DFT results

PBEsol gives MgGeN2 [R3m] (+1.5% biaxial strain parallel to (0001)) an ε⊥ (normal to the (0001) plane) of -0.585 %.